Computed values

tetragonal indium monosulfide (I4/mcm) by PET-MAD-S 1.6 (machine-learned potential) => volume of the conventional unit cell 409.3 Å³, number of atoms in the cell 16
orthorhombic Sc2ZrAgCu2Al3 (Amm2) by HSE06 => volume of the conventional unit cell 315.3 Å³, number of formula units Z 2, volume per atom 17.52 Å³
orthorhombic lanthanum ferrite (Pnma) by r2SCAN => volume of the conventional unit cell (Z = 4) 242.8 Å³
orthorhombic TiCrO4 (Pmn21) by PBEsol => volume of the conventional unit cell (Z = 2) 128.3 Å³, volume per atom 10.69 Å³
triclinic C24H12B2N4S4 (P-1) by rVV10 => volume of the conventional unit cell (46 atoms) 556.3 Å³
rhombohedral Ge2HfZrO6 (R3m) by SevenNet-0 (machine-learned potential) => volume of the conventional unit cell (hexagonal axes, 30 atoms) 437.7 Å³, volume per atom 14.59 Å³
In3SCl (R3c) by r2SCAN+rVV10 => volume of the conventional unit cell (hexagonal axes) 906.6 Å³, number of atoms in the cell 30
trigonal KRbHg7 (P3m1) by MACE-MPA-0 (machine-learned potential) => volume of the conventional unit cell (Z = 1) 299.9 Å³
rhombohedral Ag2In (R3m) by PBE => volume of the conventional unit cell (hexagonal axes) 182.5 Å³, number of formula units Z 3
cubic SrMgYTaO6 (F-43m) by SevenNet-l3i5 (machine-learned potential) => volume of the conventional unit cell (40 atoms) 504.5 Å³, volume per atom 12.61 Å³
tetragonal SnSi3 (P-4m2) by r2SCAN => volume of the conventional unit cell 93.71 Å³, number of atoms in the cell 4
hexagonal Tb3W2B10 (P6/mmm) by PBE => volume of the conventional unit cell 157.8 Å³, number of atoms in the cell 15, volume per atom 10.52 Å³
tetragonal SnGeO4 (I-4m2) by PBE => volume of the conventional unit cell 149.9 Å³, number of formula units Z 2
cubic NaPtH3 (Pm-3m) by r2SCAN => volume of the conventional unit cell (5 atoms) 46.45 Å³
Na2MnGe2Se6 (I4/mcm) by optB88-vdW => volume of the conventional unit cell (Z = 4) 1159 Å³
orthorhombic AuPdSi2 (Cmcm) by PBE => volume of the conventional unit cell 262.6 Å³, number of atoms in the cell 16, volume per atom 16.41 Å³
La4Zn2O (I4/mmm) by r2SCAN+rVV10 => volume of the conventional unit cell (14 atoms) 372.0 Å³, volume per atom 26.57 Å³
SnMoO4 (I41/a) by r2SCAN => volume of the conventional unit cell (24 atoms) 340.8 Å³
tetragonal TlLaF4 (P4/mmm) by PBEsol => volume of the conventional unit cell 108.0 Å³, number of atoms in the cell 6, volume per atom 18.00 Å³
tetragonal CuNb2Sb3 (P-4m2) by TM => volume of the conventional unit cell 115.5 Å³, number of formula units Z 1
tetragonal TaNbMn2Ni4 (P4/mmm) by r2SCAN => volume of the conventional unit cell 101.8 Å³, number of atoms in the cell 8
ST12 germanium by Tersoff (force field) => volume of the conventional unit cell 261.4 Å³, number of atoms in the cell 12, volume per atom 21.78 Å³
monoclinic Ag2HgCl5 (C2/c) by r2SCAN+rVV10 => volume of the conventional unit cell 811.2 Å³, number of atoms in the cell 32
tetragonal PbAl2ZrSe6 (I-42m) by PBE => volume of the conventional unit cell (20 atoms) 461.3 Å³